Computed values

With r²SCAN, we obtain for TaPt9Sn2 [P6_3/mmc] a total spin moment per formula unit of 0.00 μB.